Calculated properties

PET-OMAD-S (machine-learned potential) run on chalcopyrite copper gallium sulfide (I-42d) finished: volume of the conventional unit cell (Z = 4) = 292.3 Å³
r2SCAN+U run on double perovskite TaCrCa2O6 finished: volume of the conventional unit cell = 229.6 Å³, number of atoms in the cell = 20
r2SCAN meta-GGA run on ordered YAl0.5Ga0.5O3 (R3) finished: volume of the conventional unit cell (hexagonal axes, 30 atoms) = 350.9 Å³, volume per atom = 11.70 Å³
r2SCAN meta-GGA run on Sr3O4 (C2/m) finished: volume of the conventional unit cell = 224.8 Å³, number of atoms in the cell = 14, volume per atom = 16.06 Å³
rVV10 run on ZnSn3O4 (P4mm) finished: volume of the conventional unit cell (8 atoms) = 144.8 Å³, volume per atom = 18.10 Å³
r2SCAN meta-GGA run on niobium telluride Nb3Te4 (P6_3/m) finished: volume of the conventional unit cell = 370.3 Å³, number of formula units Z = 2
GGA-PBEsol run on lanthanum titanium arsenide LaTiAs (P4/nmm) finished: volume of the conventional unit cell = 130.7 Å³, number of formula units Z = 2, volume per atom = 21.79 Å³
GGA-PBE run on ZrSi3O8 (Cm) finished: volume of the conventional unit cell = 255.6 Å³, number of formula units Z = 2, volume per atom = 10.65 Å³
GGA-PBEsol run on magnesium tantalum nitride Mg2TaN3 (C2/m) finished: volume of the conventional unit cell = 248.1 Å³, number of formula units Z = 4
GFN1-xTB (tight binding) run on Si3C (R-3m) finished: volume of the conventional unit cell (hexagonal axes, Z = 6) = 391.9 Å³
r2SCAN meta-GGA run on aragonite-type neodymium orthoborate finished: volume of the conventional unit cell = 235.0 Å³, number of formula units Z = 4
SevenNet-0 (machine-learned potential) run on Ta2Sc2BC2 (P1) finished: volume of the conventional unit cell = 198.7 Å³, number of formula units Z = 2